DFT results

formula & space group & functional & unit cell volume [Å³] & number of formula units Z \\
\hline
Heusler ScCu2In & Fm-3m & PET-OMat-S (machine-learned potential) & 263.2 & 4 \\